Computed values

According to r²SCAN, Zr6O in R-3 has a total spin moment per formula unit of 0.00 μB.

According to r²SCAN, V2CN in R-3m has a magnetic moment of 0.00 μB per formula unit.